Calculated properties

Task: estimate the DFT-r2SCAN result for Ac₂Te₃O₁₂ in C2/c, No. 15.
Answer: STH binding energy 1.12 eV, ε_STH − ε_VBM 3.03 eV and energy level above the VBM of a hole self-trapped on O 3.03 eV

Task: estimate the DFT-r2SCAN result for SrLaAlGeO6 in F-43m.
Answer: STH binding energy 0.29 eV and ε_STH − ε_VBM 0.96 eV